{"compound": "AlAs(110) [F-43m] with a CaI2(0001) [P-3m1] overlayer", "method": "r2SCAN+rVV10 with HSE06 band edges", "valence-band offset (CaI2 minus AlAs) [eV]": -1.31, "conduction-band offset (CaI2 minus AlAs) [eV]": 0.99}
{"compound": "Ia-3 Pr2O3(110) on Pnma GdScO3(100)", "method": "r2SCAN+rVV10", "work of separation (WoS) [J m-2]": 1.71, "minimum atom–atom distance between film and substrate [Å]": 2.11, "interface dipole (ID) [eV]": -1.76}
{"compound": "orthorhombic Ba2Zn5Sn", "space_group": "Cmcm, #63", "method": "r2SCAN meta-GGA", "PDOS(E_F) of barium 5d orbitals per eV per atom of Ba": 0.93, "PDOS(E_F) of zinc 3d orbitals per eV per atom of Zn": 0.006, "PDOS(E_F) of tin 5s orbitals per eV per atom of Sn": 0.023, "PDOS(E_F) of tin 5p orbitals per eV per atom of Sn": 0.62}
{"compound": "layered LiRhO2", "space_group": "R-3m", "system": "holes", "method": "HSE06 + spin-orbit coupling", "thermoelectric power (TEP) at 300 K with doping of 1e+18 per cubic centimetre [μV/K]": 776, "thermoelectric power (TEP) at 300 K with doping of 1e+19 per cubic centimetre [μV/K]": 578, "thermoelectric power (TEP) at 300 K with doping of 1e+20 per cubic centimetre [μV/K]": 380, "thermoelectric power (TEP) at 300 K with doping of 1e+21 per cubic centimetre [μV/K]": 188}
{"compound": "C14H16AuS6", "space_group": "P-1", "method": "r2SCAN+rVV10", "incompressibility [GPa]": 14}
{"compound": "CuAlSO", "space_group": "P2/m", "method": "r2SCAN meta-GGA", "crystallographic density D_x [g/cm^3]": 4.383, "average nearest-neighbor distance [Å]": 2.030, "unit-cell edge length a [Å]": 5.331, "lattice parameter b [Å]": 3.152, "lattice constant c [Å]": 6.282, "interaxial angle β in the conventional cell [degrees]": 95.91}
{"compound": "MgSiS3", "space_group": "R-3", "method": "rVV10", "m_e* [m_e]": 0.51}
{"compound": "monoclinic Be2Sn2P3Sb", "space_group": "C2, #5", "method": "r2SCAN meta-GGA", "incompressibility [GPa]": 71}
{"compound": "orthorhombic SrB5O7F3", "space_group": "Cmc2_1, #36", "method": "r2SCAN shifted to the HSE06 gap", "RI (long-wavelength limit)": 1.51, "optical dielectric constant": 2.29, "real refractive index (589 nm)": 1.52, "birefringence Δn at long wavelengths": 0.059, "589 nm birefringence": 0.060, "reciprocal dispersive power": 100}
{"compound": "As2S3", "space_group": "P21/c", "method": "r2SCAN+rVV10", "exfoliation energy per unit area [meV/Å²]": 18.0, "exfoliation energy E_exf [meV atom⁻¹]": 88, "depth of the monolayer valence band maximum below the vacuum level [eV]": 6.15, "depth of the monolayer conduction band minimum below the vacuum level [eV]": 3.60}
{"compound": "cubic Al12Si", "space_group": "Im-3, #204", "method": "r2SCAN meta-GGA", "Fermi-level density of states [per eV per atom]": 0.41}
{"compound": "monoclinic Rh3PtB2", "space_group": "Pm, #6", "method": "r2SCAN meta-GGA", "R at λ = 450 nm [%]": 47, "R at λ = 550 nm [%]": 56, "R at λ = 633 nm [%]": 59, "R at λ = 650 nm [%]": 59}